When In₂₇Bi₂₅O (P1) is calculated with r2SCAN+rVV10, the magnetic moment is 0.00 μB per formula unit.